Compound & Symmetry & Method & Remark & Result \\
\hline
TaPdGe & P63mc & PBEsol & - & unit cell volume 93.60 Å³; number of formula units Z 2 \\
As2 Ca1 Nb2 P1 & P3̄m1 & PBE & - & unit cell volume (Z = 1) 118.3 Å³; volume per atom 19.71 Å³ \\
Au1 Ga1 Pd2 Sn1 & P3m1 & PBEsol & - & unit cell volume (Z = 1) 90.27 Å³; volume per atom 18.05 Å³ \\
KCrF3 & C2/m & r²SCAN+U & - & unit cell volume 291.2 Å³; number of formula units Z 4 \\
Al1 Cu1 F5 & Immm & HSE06 & - & unit cell volume 161.3 Å³; number of formula units Z 2 \\
Li1 Mg1 Sb1 & P4/nmm & PET-OMat-S (machine-learned potential) & - & unit cell volume (6 atoms) 129.6 Å³; volume per atom 21.60 Å³ \\
SrLiSn & P63/mmc & PBEsol & - & unit cell volume (12 atoms) 327.9 Å³ \\
As1 Cu1 F5 & P1̄ & r²SCAN+rVV10 & - & unit cell volume 201.0 Å³; number of atoms in the cell 14 \\
C2 Ge2 Sn1 Ti3 & Pmm2 & r²SCAN & doubtful: it relaxed to a cell whose proportions differ from the given one's by over 8% & unit cell volume (8 atoms) 148.1 Å³; volume per atom 18.52 Å³ \\
B2 Ga1 N3 & P3m1 & PBEsol & - & unit cell volume (12 atoms) 91.24 Å³ \\
rock-salt HfC & Fm-3m & LDA & - & unit cell volume 95.97 Å³; number of formula units Z 4 \\
Ba2 In4 Pd1 Pt3 & P4̄m2 & r²SCAN & - & unit cell volume 245.6 Å³; number of formula units Z 1 \\